First-principles data

crystal	space group	functional	atomic volume [A^3/atom]
LaAgCdP<sub>2</sub>	P3m1, no. 156	DFT-r2SCAN	22.5